DFT results

Task: estimate the r2SCAN+U result for Ni₂F₇ in #74.
Answer: volume 12.1 Å³/atom

Q: What does r2SCAN+D4 give for Y₂GeI₂ in #166?
A: The energy of formation is -1.45 eV/atom.

Q: What does HSE06 give for Mn4Se3S in P-43m?
A: The calculated least direct gap is 3.17 eV.

In the lab, CdCO3 (R-3c) shows a formation enthalpy of -750.6 kJ/mol (otavite, 298 K).
Q: What does r2SCAN give for otavite (cadmium(II) carbonate) in #167 (remark: doubtful: it includes the strain energy of another functional's geometry)?
A: The energy of formation is -1.52 eV/atom.

Task: estimate the r2SCAN result for K2EuSnI6 in C2.
Answer: largest atomic moment 6.94 μB, magnetisation 0.17 T and lead of parallel spins over the best other order 0.0 meV per magnetic atom

Q: What does r2SCAN give for SrRh₅Si₃ in #63?
A: The density is 7.64 g/cm³, the cohesive energy is 5.50 eV/atom and the states at Fermi level is 0.71 per eV per atom.

Task: estimate the HSE06 result for CdZnGe₂O₆ in #146.
Answer: volume 10.6 Å³/atom

Q: What does r2SCAN give for La2FePdO6 in C2/m?
A: The density is 7.07 g/cm³, the energy above competing phases is 42 meV/atom and the cohesive energy is 5.82 eV/atom.

As measured, CsAu (CsCl type, Pm-3m) has a density of 7.065 g/cm³.
Q: What does PBE give for CsAu (caesium auride) in #194?
A: The density is 4.34 g/cm³, the energy above competing phases is 47 meV/atom and the cohesive energy is 2.15 eV/atom.

Q: What does LDA give for SiC (carborundum) in #194?
A: The density of states within about 0.2 eV of the Fermi level is 0.107 states/eV per atom.

Q: What does r2SCAN+rVV10 give for Cs₃P₇ in #8?
A: The volume is 34.1 Å³/atom.

Q: What does HSE06 give for La2HgF8 in Immm?
A: The calculated least direct gap is 5.68 eV.

Task: estimate the PBE result for TiTaAl₆(0 1 0) in #12 (film 5.7 angstroms in thickness).
Answer: density of states within about 0.2 eV of the Fermi level 0.718 states/eV per atom

Q: What does PBE+D3(BJ) give for a free-standing 2D crystal of Sb₂S₃ (antimony(III) sulfide) in #62 (1-layer)?
A: The cleavage energy is 0.57 J/m2.

Task: estimate the r2SCAN+U+rVV10 result for CsFe₂OCl₅ in #12.
Answer: calculated least direct gap 2.53 eV

In experiments on unstrained MgAl2O4 (spinel, Fd-3m), the static permittivity is 8.18.
Task: estimate the PBEsol result for magnesium aluminum oxide spinel in #227 ((001)-plane biaxial strain: -1.5%, cell clamped out of plane).
Answer: static permittivity 7.7